DFT results

1. ordered In$_{0.5}$Ga$_{0.5}$AlO$_{3}$ [C2/c, no. 15]: r²SCAN mean Bader charge on indium atoms 1.99 e, mean Bader charge on gallium atoms 1.92 e, mean Bader charge on aluminum atoms 2.58 e, mean Bader charge on oxygen atoms -1.51 e
2. C7H3BaNO4 [C2/c, no. 15]: r2SCAN+rVV10 mean Bader charge on barium atoms 1.70 e, mean Bader charge on carbon atoms 0.65 e, mean Bader charge on oxygen atoms -1.30 e, mean Bader charge on nitrogen atoms -1.31 e, mean Bader charge on hydrogen atoms 0.09 e
3. Ca2Ir2B [Immm]: r²SCAN mean Bader charge on calcium atoms 1.31 e, mean Bader charge on iridium atoms -1.32 e, mean Bader charge on boron atoms 0.01 e
4. YMgPd [P$\bar{6}$2m, no. 189]: r²SCAN mean Bader charge on yttrium atoms 1.59 e, mean Bader charge on magnesium atoms 1.33 e, mean Bader charge on palladium atoms -2.91 e